First-principles data

* Cd4Te3Se [Pmm2]: HSE06 theoretical band gap 1.4 eV
* barium platinum antimonide (Ba3Pt2Sb3) [Cmcm]: r2SCAN+rVV10 unscreened plasma energy of free electrons 1.93 eV, least unscreened plasma energy over polarisations 0.49 eV, lowest plasmon 11.65 eV, sunlight absorbed by an opaque piece 58 %, daylight through a 10 nm film 34 %, width of hyperbolic range 0.19 eV